r2SCAN+rVV10 gives In(101) on KInTe2(100) (remark: this method failed a lab check: work of separation) a work of separation of 0.305 J/m².

r2SCAN gives FeCoGe4 (iron cobalt germanide) (I4/mcm) a field gradient Vzz (Fe) of 2.28 ×10²¹ V/m², a field gradient's asymmetry (Fe) of 0.00, a field gradient Vzz (Co) of -2.23 ×10²¹ V/m², a field gradient's asymmetry (Co) of 0.00, a quadrupole coupling size (Co) of 22.6 MHz and a highest NQR line (Co) of 4.85 MHz.

an optimally tuned hybrid (PBE-based, with a spin-orbit correction) gives In3AlAs4 (indium aluminum arsenide) (P-43m) a computed excess of the least direct gap over the band gap, by the optimally tuned hybrid of 0.00 eV.

r2SCAN gives Cs4BaF6 (cesium barium fluoride) (R-3c) a field gradient Vzz (Ba) of -1.42 ×10²¹ V/m², a field gradient's asymmetry (Ba) of 0.00, a quadrupole coupling size (Ba) of 8.13 MHz, a highest NQR line (Ba) of 4.06 MHz, a field gradient Vzz (F) of -0.85 ×10²¹ V/m² and a field gradient's asymmetry (F) of 0.76.

r2SCAN gives intermetallic VFeZn (P3m1) a resistivity times mean free path along worst axis of 14.4 ×10⁻¹⁶ Ω m² and a spin polarisation of current of 49 %.

r2SCAN+rVV10 gives CuCd2Cl6 (copper cadmium chloride) (C2/m) a volume of 23.3 Å³ per atom.

r2SCAN+SOC gives NdScSb (I4/mmm) (remark: doubtful: the cells may be in different spin or electronic states, so their differences needn't come from the stated change) a net magnetic moment of 1.28 μB per atom.

r2SCAN predicts that As2 K2 O6 Zr1 (P-3m1) has a mean Bader basin volume (K) of 18.5 Å³, a mean Bader basin volume (Zr) of 10.2 Å³, a mean Bader basin volume (As) of 21.6 Å³ and a mean Bader basin volume (O) of 15.8 Å³.

r2SCAN gives NiPdGe (nickel palladium germanide) (P4/nmm) a resistivity at 300 K (a) of 11 μΩ cm and a resistivity at 300 K (c) of 12 μΩ cm.

r2SCAN predicts that the Mössbauer signal from 99Ru nuclei in intermetallic Y2RuIr (Fm-3m) has an isomer shift against Ru metal (Ru) of -0.28 mm/s and a quadrupole coupling (Ru) of 0.00 mm/s.

Experiment gives Al0.8Ga0.2Sb (alloy, F-43m) a band gap of 1.49 eV (300 K, cast ingot, p-type 8.6e17 to 2.8e18 cm-3, optical). an optimally tuned hybrid with spin-orbit coupling predicts that GaAl4Sb5 (gallium aluminum antimonide) (Imm2) has a computed band gap of 1.48 eV.

r2SCAN predicts that intermetallic Ba4SrAl6 (P-6m2) has a resistivity times mean free path along worst axis of 30.9 ×10⁻¹⁶ Ω m².